DFT (LDA) run on GaMn3 (P6_3/mmc) finished: total spin moment = 2.14 μB/formula unit
DFT-r2SCAN run on F36Ga8GdIn3 (P-3) (remark: the magnetic order is undecided) finished: magnetic moment per formula unit = 7.00 μB
DFT-r2SCAN run on AlO6Sr2W (Fm-3m) finished: magnetic moment = 1.0 μB/formula unit
DFT-r2SCAN run on CuNi2Rh3 (P3m1) (remark: another spin order may be lower) finished: magnetic moment = 3.44 μB/formula unit
PBE+U run on F5GaNi (Cmcm) finished: magnetic moment = 0.00 μB per formula unit
DFT-r2SCAN run on MoN5Ti3 (Cm) finished: magnetic moment per formula unit = 0.00 μB
vdW-DF-cx run on CaCl6Pb2 (P-62m) finished: net magnetic moment = 0.00 μB/formula unit
DFT-r2SCAN run on CuS (F-43m) finished: total spin moment = 0.00 μB/formula unit
DFT-r2SCAN run on CaHfSe6Y2 (R3) finished: net magnetic moment = 0.00 μB/formula unit
r²SCAN+rVV10 run on α-MoO3 finished: total spin moment per formula unit = 0.00 μB
DFT-r2SCAN run on KLaO6Os (P312) finished: net magnetisation = 0.00 μB per formula unit
r²SCAN+rVV10 run on AlGaO4Zn (Imma) finished: total spin moment = 0.00 μB/formula unit
DFT-r2SCAN run on L12 Co3Pt finished: total spin moment = 6.33 μB per formula unit
DFT-PBE run on AlNi2Sr2 (Fdd2) finished: magnetic moment = 0.00 μB per formula unit
DFT-r2SCAN run on Cu3Li2MgO6 (P-1) finished: magnetic moment = 0.00 μB/formula unit
r²SCAN+D4 run on IIrSe (F-43m) finished: net moment = 0.00 μB/formula unit